Formula; Space group; System; Functional; Remark; Result
Cu2CdSnTe4; I-42m; In on Cd's site, in the growth that favours it most; r2SCAN+rVV10 with HSE06 band edges; -; "ΔE_f(q = +1) with the Fermi energy at the VBM -0.04 eV; ΔE_f(q = 0) with the Fermi energy at the VBM 0.65 eV"
Cd4OS3; Pmn21; neodymium-for-cadmium substitution (Nd(Cd)), 4b site (0.23, 0.68, 0.0), under growth conditions most favorable to the defect; r2SCAN with HSE06 band edges; -; "ΔE_f(q = +1) with the Fermi energy at the VBM 0.08 eV; ΔE_f(q = 0) with the Fermi energy at the VBM 1.83 eV"
zinc-blende CdTe; -; tellurium vacancy (V(Te)), Δμ at the growth limit of lowest defect ΔH_f; r2SCAN+rVV10 with HSE06 band edges; further charges may be stable; "ΔE_f(q = +2) with the Fermi energy at the VBM 0.23 eV; ΔE_f(q = 0) with the Fermi energy at the VBM 1.81 eV"
CdCu2SiSe2S2; C2; aluminum-for-silicon substitution (Al(Si)), Δμ at the growth limit of lowest defect ΔH_f; r2SCAN with HSE06 band edges; -; "ΔE_f(q = 0) with the Fermi energy at the VBM 1.28 eV; ΔE_f(q = -1) with the Fermi energy at the VBM 1.38 eV"
TaLiO2; P63/mmc; nitrogen-for-oxygen substitution (N(O)), Δμ at the growth limit of lowest defect ΔH_f; r2SCAN with HSE06 band edges; further charges may be stable; ΔE_f(q = -1) with the Fermi energy at the VBM 1.44 eV
ZnBa2Si2O7; C2/c; phosphorus-for-silicon substitution (P(Si)), Δμ at the growth limit of lowest defect ΔH_f; r2SCAN with HSE06 band edges; -; "ΔE_f(q = +1) with the Fermi energy at the VBM -2.87 eV; ΔE_f(q = -1) with the Fermi energy at the VBM 7.30 eV"
ordered Cd0.5Zn0.5O; Pna21; zinc vacancy (V(Zn)), Δμ at the growth limit of lowest defect ΔH_f; r2SCAN with HSE06 band edges; further charges may be stable; "ΔE_f(q = +4) with the Fermi energy at the VBM 4.19 eV; ΔE_f(q = +2) with the Fermi energy at the VBM 3.45 eV; ΔE_f(q = +1) with the Fermi energy at the VBM 4.03 eV; ΔE_f(q = 0) with the Fermi energy at the VBM 4.59 eV; ΔE_f(q = -1) with the Fermi energy at the VBM 5.52 eV; ΔE_f(q = -2) with the Fermi energy at the VBM 6.70 eV"
BaZn(CO3)F2; P63/m; O vacancy, in the growth that favours it most; r2SCAN with HSE06 band edges; further charges may be stable; "ΔE_f(q = +2) with the Fermi energy at the VBM -3.50 eV; ΔE_f(q = +1) with the Fermi energy at the VBM -0.48 eV; ΔE_f(q = 0) with the Fermi energy at the VBM 2.04 eV; ΔE_f(q = -1) with the Fermi energy at the VBM 8.10 eV; ΔE_f(q = -2) with the Fermi energy at the VBM 14.82 eV"
tetragonal InAgSe2; -; silver on the indium site (Ag(In)), Δμ at the growth limit of lowest defect ΔH_f; r2SCAN+rVV10 with HSE06 band edges; further charges may be stable; "ΔE_f(q = -1) with the Fermi energy at the VBM 1.55 eV; ΔE_f(q = -2) with the Fermi energy at the VBM 2.49 eV"
ordered ZnTe0.2Se0.8; I-4m2; selenium on the tellurium site (Se(Te)), Δμ at the growth limit of lowest defect ΔH_f; r2SCAN with HSE06 band edges; Its formation energy is below zero at every Fermi level, so either the crystal takes up this defect in bulk, or a competing phase that would limit it isn't listed; ΔE_f(q = 0) with the Fermi energy at the VBM -0.14 eV
La2SrO4; Fd-3m; hydrogen in an interstitial position (H(i)), Δμ at the growth limit of lowest defect ΔH_f; r2SCAN with HSE06 band edges; -; "ΔE_f(q = +1) with the Fermi energy at the VBM -1.88 eV; ΔE_f(q = -1) with the Fermi energy at the VBM 5.19 eV"
ScAgBaS3; Pnma; fluorine-for-sulfur substitution (F(S)), 4c site (0.41, 0.25, 0.07), most favorable growth conditions for this defect; r2SCAN with HSE06 band edges; -; "ΔE_f(q = +1) with the Fermi energy at the VBM 0.42 eV; ΔE_f(q = 0) with the Fermi energy at the VBM 2.27 eV"